{"compound": "hexagonal uranium sesquinitride", "method": "DFT-r2SCAN", "cell volume [Å³]": 68.60, "number of formula units Z": 1}
{"compound": "Bi2Te", "space_group": "P-3m1, trigonal", "method": "DFT-PBEsol", "unit-cell volume (Z = 3) [Å³]": 305.0}
{"compound": "InBiTe2", "space_group": "R3m", "method": "DFT-HSE06", "cell volume V (hexagonal axes) [Å³]": 421.9, "number of formula units Z": 3}
{"compound": "In2H2ClF3", "space_group": "Fmmm, orthorhombic", "method": "PET-MAD-S 1.6 (machine-learned potential)", "volume of the unit cell (32 atoms) [Å³]": 573.4}